First-principles data

RbIn3S5 (P2/m) was studied in r2SCAN+rVV10, where its conventional cell volume equals 662.3 Å³ and its number of atoms in the cell equals 27.
Within PBEsol, tetragonal ZnLaSn (P4/nmm) is found to have a volume of the conventional unit cell of 150.6 Å³, a number of formula units Z of 2 and a volume per atom of 25.09 Å³.
V4SiSe8 (F-43m) was studied in r²SCAN, where its unit cell volume equals 1094 Å³ and its number of atoms in the cell equals 52.
Within PBEsol, Pt5InGe (P4/mmm) is found to have a cell volume V of 112.8 Å³ and a number of atoms in the cell of 7.
GaB2NP2 (P3m1) was studied in rSCAN, where its cell volume equals 70.36 Å³ and its number of formula units Z equals 1.
Within optB88-vdW, Cs2NaAlCl6 (Fm-3m) is found to have a volume of the unit cell of 1079 Å³, a number of atoms in the cell of 40 and a volume per atom of 26.98 Å³.
rhombohedral Tl2Ba2Se3 (R-3m) was studied in r2SCAN+rVV10, where its volume of the unit cell (hexagonal axes, Z = 3) equals 736.7 Å³ and its volume per atom equals 35.08 Å³.
ZrTiSi2 (Pmmn) was studied in RPBE, where its unit cell volume equals 136.3 Å³ and its number of formula units Z equals 2.
rhombohedral Sr4RhAg3 (R-3m) was studied in PET-OMat-S (machine-learned potential), where its unit cell volume (hexagonal axes) equals 687.7 Å³ and its number of formula units Z equals 3.
Within PBEsol, trigonal NiAg2Al3 (P3m1) is found to have a volume of the unit cell (6 atoms) of 90.48 Å³.
Within r²SCAN, tetragonal TbPdSb2 (P4/nmm) is found to have a volume of the unit cell of 188.0 Å³, a number of atoms in the cell of 8 and a volume per atom of 23.50 Å³.
Within SevenNet-0 (machine-learned potential), rhombohedral MgSbO3 (R-3) is found to have a volume of the unit cell (hexagonal axes, Z = 6) of 380.3 Å³.
trigonal La2Pd2BiSb (P3m1) was studied in r²SCAN, where its unit cell volume (Z = 1) equals 156.0 Å³.
tetragonal Mg3Zn2Te5 (I-4m2) was studied in r2SCAN+rVV10, where its unit cell volume (20 atoms) equals 624.9 Å³ and its volume per atom equals 31.25 Å³.
Within PBE, rhombohedral ZrRuN2 (R-3m) is found to have a conventional cell volume (hexagonal axes, Z = 3) of 128.3 Å³.
Ga2B2AsSb3 (Pm) was studied in r²SCAN, where its cell volume (8 atoms) equals 177.5 Å³.
monoclinic In2AlGaP4 (Pm) was studied in PBE, where its conventional cell volume equals 187.7 Å³ and its number of formula units Z equals 1.
monoclinic Ge2InSbTe5 (Cm) was studied in r²SCAN, where its unit cell volume equals 573.6 Å³ and its number of formula units Z equals 2.
CrNi23Sn8 (Amm2) was studied in r²SCAN, where its unit cell volume equals 811.5 Å³ and its number of atoms in the cell equals 64.
Within r²SCAN, orthorhombic CoNi2Pt (Pmm2) is found to have a unit cell volume of 47.92 Å³ and a number of atoms in the cell of 4.
tetragonal TiSe2 (I4_1/amd) was studied in GFN1-xTB (tight binding) (remark: doubtful: it relaxed to a cell whose proportions differ from the given one's by over 8%), where its unit cell volume (12 atoms) equals 274.6 Å³ and its volume per atom equals 22.88 Å³.
TiPt7 (P-6m2) was studied in MS-B86bl, where its cell volume V equals 119.7 Å³, its number of atoms in the cell equals 8 and its volume per atom equals 14.96 Å³.
Within PBE, orthorhombic Ge2N2O (Imm2) is found to have a conventional cell volume (Z = 2) of 142.7 Å³.
orthorhombic TlFe2Te2 (Cmmm) was studied in r²SCAN, where its conventional cell volume (Z = 4) equals 514.6 Å³.
Within r2SCAN+rVV10, orthorhombic Rb2PdS2 (Immm) is found to have a unit-cell volume of 258.5 Å³ and a number of atoms in the cell of 10.
Cd4SSeTe2 (Pm) was studied in Stillinger-Weber (force field), where its volume of the unit cell equals 239.4 Å³, its number of atoms in the cell equals 8 and its volume per atom equals 29.93 Å³.
orthorhombic CaAgO2 (Cmme) was studied in SevenNet-0 (machine-learned potential), where its unit-cell volume equals 220.0 Å³ and its number of atoms in the cell equals 16.
Within r²SCAN, tetragonal NdRuGe (P4/nmm) is found to have a cell volume V of 127.1 Å³ and a number of formula units Z of 2.
Within r²SCAN, trigonal Fr2KI3 (P-3m1) is found to have a volume of the unit cell (6 atoms) of 336.2 Å³.
Within r²SCAN, hexagonal Zr6RuCd2 (P-62m) is found to have a cell volume V of 195.1 Å³ and a number of atoms in the cell of 9.
orthorhombic PdNiSi2 (Pmn2_1) was studied in PBEsol, where its cell volume V (8 atoms) equals 106.0 Å³ and its volume per atom equals 13.26 Å³.
Within HISS, WNi4 (I4/m) is found to have a unit cell volume of 111.3 Å³ and a number of atoms in the cell of 10.